Computed values

With vdW-DF3-opt2, we obtain for hexagonal TlGaSSe (P63mc, no. 186) a volume of the conventional unit cell (Z = 2) of 208.1 Å³ and a volume per atom of 26.01 Å³.